{"formula": "titanium vanadium oxide (TiVO4)", "sg": "P1, #1", "xc": "HSE06", "calculated band gap [eV]": 2.22}